{"formula": "Ni₃ScSi₂", "sg": "P6/mmm, #191", "xc": "r2SCAN, harmonic", "ratio of the lowest phonon gap's upper edge to its lower (1 if there is no gap) by r2SCAN": 1.18, "zero-point energy by r2SCAN [meV per atom]": 44.7, "vibrational entropy at 298 K by r2SCAN [J/(mol K)]": 153.6}
{"formula": "Y₄SbTe₂S", "sg": "P2/m, #10", "xc": "r2SCAN+rVV10", "energy above hull [meV/atom]": 55, "cohesive energy [eV/atom]": 5.23, "states at Fermi level [per eV per atom]": 0.41, "unenhanced Sommerfeld coefficient [mJ/(mol K²)]": 7.76, "density [g/cm³]": 5.85, "formation energy with spin-orbit coupling [eV/atom]": -1.695}
{"formula": "CoAu3In4", "sg": "P-3m1", "xc": "PBEsol+DMFT", "electronic heat capacity coefficient γ [mJ/(mol K²)]": 13.472}
{"formula": "Co₅Y₁₂Ge", "sg": "Immm, #71", "xc": "r²SCAN", "energy above hull [meV/atom]": 24, "cohesive energy [eV/atom]": 4.45, "states at Fermi level [per eV per atom]": 0.49, "unenhanced Sommerfeld coefficient [mJ/(mol K²)]": 20.7, "density [g/cm³]": 5.44}
{"formula": "Al₂PtNiCo₂Mn₂", "sg": "P-4m2, #115", "xc": "r²SCAN", "energy above hull [meV/atom]": 8, "cohesive energy [eV/atom]": 4.78, "states at Fermi level [per eV per atom]": 0.21, "unenhanced Sommerfeld coefficient [mJ/(mol K²)]": 4.00, "density [g/cm³]": 8.88, "formation energy with spin-orbit coupling [eV/atom]": -0.593}
{"formula": "Co₂₄Fe₅", "sg": "I-43m, #217", "xc": "r²SCAN", "energy above hull [meV/atom]": 61, "cohesive energy [eV/atom]": 4.73, "states at Fermi level [per eV per atom]": 0.93, "unenhanced Sommerfeld coefficient [mJ/(mol K²)]": 63.8, "density [g/cm³]": 8.80}
{"formula": "Pt₄Pd₃Co₂", "sg": "C2/m, #12", "xc": "PBEsol+DMFT", "electronic heat capacity coefficient γ [mJ/(mol K²)]": 155.97}
{"formula": "CaLaRh4", "sg": "F-43m", "xc": "r²SCAN", "energy above hull [meV/atom]": 0.0, "cohesive energy [eV/atom]": 5.22, "states at Fermi level [per eV per atom]": 0.72, "unenhanced Sommerfeld coefficient [mJ/(mol K²)]": 10.14, "density [g/cm³]": 8.96}
{"formula": "Be₂₆ULa", "sg": "F432, #209", "xc": "r²SCAN", "energy above hull [meV/atom]": 0.0, "cohesive energy [eV/atom]": 3.99, "states at Fermi level [per eV per atom]": 0.20, "unenhanced Sommerfeld coefficient [mJ/(mol K²)]": 12.9, "density [g/cm³]": 3.70, "formation energy with spin-orbit coupling [eV/atom]": -0.133}
{"formula": "Al₃NiTi₂", "sg": "R-3m, #166", "xc": "PBEsol+DMFT", "electronic heat capacity coefficient γ [mJ/(mol K²)]": 18.012}
{"formula": "Ca4Ag3Sn", "sg": "Pmm2", "xc": "r²SCAN", "energy above hull [meV/atom]": 64, "cohesive energy [eV/atom]": 2.93, "states at Fermi level [per eV per atom]": 0.50, "unenhanced Sommerfeld coefficient [mJ/(mol K²)]": 9.44, "density [g/cm³]": 4.55, "formation energy with spin-orbit coupling [eV/atom]": -0.406}
{"formula": "V₂S", "sg": "P4/nmm, #129", "xc": "PBEsol+DMFT", "electronic heat capacity coefficient γ [mJ/(mol K²)]": 6.405}
{"formula": "CuSrTeO₆", "sg": "P-31c, #163", "xc": "PBEsol+DMFT", "electronic heat capacity coefficient γ [mJ/(mol K²)]": 13.374}
{"formula": "InSb₂Se", "sg": "C2/m, #12", "xc": "r2SCAN+rVV10", "energy above hull [meV/atom]": 63, "cohesive energy [eV/atom]": 3.00, "states at Fermi level [per eV per atom]": 0.015, "unenhanced Sommerfeld coefficient [mJ/(mol K²)]": 0.16, "density [g/cm³]": 5.81, "formation energy with spin-orbit coupling [eV/atom]": -0.263}
{"formula": "Y3Al3Sn2", "sg": "Cmcm", "xc": "r²SCAN", "energy above hull [meV/atom]": 104, "cohesive energy [eV/atom]": 4.26, "states at Fermi level [per eV per atom]": 0.49, "unenhanced Sommerfeld coefficient [mJ/(mol K²)]": 9.20, "density [g/cm³]": 5.13, "formation energy with spin-orbit coupling [eV/atom]": -0.557}
{"formula": "Pd₃NiRu₄P₄", "sg": "P-43m, #215", "xc": "PBEsol+DMFT", "electronic heat capacity coefficient γ [mJ/(mol K²)]": 15.52}